[DFT (r2SCAN)] LaAu5In (space group P4/nmm): intraband plasma frequency = 4.62 eV, r.m.s. Fermi speed = 6.21 ×10⁵ m/s, product of electrical resistivity ρ and carrier mean free path λ = 15.5 ×10⁻¹⁶ Ω m², ħω_p,min = 4.46 eV, maximum plasma energy ħω_p = 4.69 eV, ρλ product along the best axis = 15.2 ×10⁻¹⁶ Ω m²
[DFT (r2SCAN)] FeRhPtCu (space group F-43m): intraband plasma frequency = 5.09 eV, r.m.s. Fermi speed = 7.07 ×10⁵ m/s, product of electrical resistivity ρ and carrier mean free path λ = 15.0 ×10⁻¹⁶ Ω m², spin polarization of the current = 59 %
[DFT (r2SCAN)] Y6PtAg5 (space group Cmmm): intraband plasma frequency = 4.28 eV, r.m.s. Fermi speed = 5.32 ×10⁵ m/s, product of electrical resistivity ρ and carrier mean free path λ = 15.0 ×10⁻¹⁶ Ω m², ħω_p,min = 4.14 eV, maximum plasma energy ħω_p = 4.44 eV, ρλ product along the best axis = 14.4 ×10⁻¹⁶ Ω m²
[DFT (r2SCAN)] Ni2FeAl (space group I4/mmm): intraband plasma frequency = 6.44 eV, r.m.s. Fermi speed = 4.07 ×10⁵ m/s, product of electrical resistivity ρ and carrier mean free path λ = 7.94 ×10⁻¹⁶ Ω m², ħω_p,min = 6.36 eV, maximum plasma energy ħω_p = 6.59 eV, ρλ product along the best axis = 7.75 ×10⁻¹⁶ Ω m²
[DFT (r2SCAN)] SrCuZn (space group C2/m): intraband plasma frequency = 4.21 eV, r.m.s. Fermi speed = 5.15 ×10⁵ m/s, product of electrical resistivity ρ and carrier mean free path λ = 16.0 ×10⁻¹⁶ Ω m², ħω_p,min = 2.80 eV, maximum plasma energy ħω_p = 4.89 eV, ρλ product along the best axis = 12.3 ×10⁻¹⁶ Ω m²
[DFT (r2SCAN)] NbW3Mo6 (space group P2_1/m): intraband plasma frequency = 6.94 eV, r.m.s. Fermi speed = 7.90 ×10⁵ m/s, product of electrical resistivity ρ and carrier mean free path λ = 8.40 ×10⁻¹⁶ Ω m², ħω_p,min = 6.89 eV, maximum plasma energy ħω_p = 7.01 eV, ρλ product along the best axis = 7.83 ×10⁻¹⁶ Ω m²
[r2SCAN+rVV10] SrSbF (space group P21/m): intraband plasma frequency = 3.25 eV, r.m.s. Fermi speed = 8.78 ×10⁵ m/s, product of electrical resistivity ρ and carrier mean free path λ = 48.5 ×10⁻¹⁶ Ω m², ħω_p,min = 0.53 eV, maximum plasma energy ħω_p = 4.69 eV, ρλ product along the best axis = 25.4 ×10⁻¹⁶ Ω m²
[r2SCAN+U+rVV10] RbCu2NiCl8 (space group P-3): intraband plasma frequency = 1.27 eV, r.m.s. Fermi speed = 1.67 ×10⁵ m/s, product of electrical resistivity ρ and carrier mean free path λ = 56.9 ×10⁻¹⁶ Ω m², ħω_p,min = 0.52 eV, maximum plasma energy ħω_p = 1.51 eV, ρλ product along the best axis = 41.8 ×10⁻¹⁶ Ω m²